DFT results

[HSE06+BSE] C (C2/m), +1% uniaxial strain along [100]: EB of the lowest-lying direct exciton = 0.364 eV, real part of the complex refractive index at 589 nm with excitonic effects = 2.461 [experiment: unstrained C (diamond, Fd-3m): exciton binding energy 80 meV, refractive index 2.42 (at 514.5 nm)]
[HSE06+BSE] monoclinic RbK2InCl4 (P2/m), +1.5% biaxial strain in the (001) plane: EB of the lowest-lying direct exciton = 1.011 eV, photon energy of the first optically allowed exciton resonance = 3.384 eV, real part of the complex refractive index at 589 nm with excitonic effects = 1.988